Calculated properties

orthorhombic AlAg4Ca [#65] was studied in DFT (r2SCAN), where its cell volume per atom equals 20.1 A^3/atom.